Simulation summary

At the r2SCAN level, La2Cu2O5 (P-1) shows a formation energy of -2.38 eV atom⁻¹.

According to r2SCAN, barium fluorogermanate (Fm-3m) (with the lattice vectors of BaSnF6) has a frequency of the lowest Γ-point optical mode (negative values denote imaginary frequencies) of 70.38 cm-1, a direction-averaged optical dielectric constant of 1.727, a polarization-averaged long-wavelength refractive index of 1.314 and a refractive index difference ne − no of 0.000.

At the r²SCAN+rVV10 level, a (010)-oriented SrSn5Te6 surface (C2/m) (20.2 Å thick layer) (remark: doubtful: it includes the strain energy of another functional's geometry) shows a surface energy per unit area of 0.45 J/m^2.

According to LDA, CaAl2As2 (R-3m) (remark: doubtful: the gap is so narrow that the bands may be crossed or inverted) has a calculated lowest direct band-gap energy E_dir of 0.949 eV.